{"compound": "CoBi2CrO6", "space_group": "No. 2", "method": "r²SCAN", "remark": "another spin order may be lower", "magnetic moment per formula unit [μB]": 4.0}
{"compound": "TlAgSe2", "space_group": "No. 162", "method": "r2SCAN0", "remark": "it relaxed far from the starting structure", "magnetic moment per formula unit [μB]": 0.00}
{"compound": "MgNi7Sn8(BO3)16", "space_group": "No. 148", "method": "r2SCAN+U", "remark": "the magnetic order is undecided", "magnetic moment per formula unit [μB]": 2.00}
{"compound": "LaY6Ni3", "space_group": "No. 36", "method": "r²SCAN", "magnetic moment per formula unit [μB]": 0.39}
{"compound": "Rb2Cu3F8", "space_group": "No. 12", "method": "r²SCAN", "magnetic moment per formula unit [μB]": 0.00}
{"compound": "Sr3La2As4", "space_group": "No. 62", "method": "r²SCAN", "magnetic moment per formula unit [μB]": 0.00}
{"compound": "Co6NiPt5", "space_group": "No. 71", "method": "r²SCAN", "magnetic moment per formula unit [μB]": 14.90}
{"compound": "AgCuF6", "space_group": "No. 149", "method": "r²SCAN", "magnetic moment per formula unit [μB]": 0.00}